With r2SCAN, we obtain for tetragonal Ga2AuTi [P4/mmm] a 11 component of the elastic stiffness tensor in Voigt notation of 187 GPa, a 12 component of the elastic stiffness tensor in Voigt notation of 114 GPa, a 13 component of the elastic stiffness tensor in Voigt notation of 96.1 GPa, a 33 component of the elastic stiffness tensor in Voigt notation of 197 GPa, a 44 component of the elastic stiffness tensor in Voigt notation of 53.6 GPa and a 66 component of the elastic stiffness tensor in Voigt notation of 64.3 GPa. Calculations on orthorhombic PtPd3Mg2 [Cmmm] with r2SCAN yield a 44 component of the elastic stiffness tensor in Voigt notation of 61.6 GPa, a 55 component of the elastic stiffness tensor in Voigt notation of 83.5 GPa and a 66 component of the elastic stiffness tensor in Voigt notation of 74.5 GPa.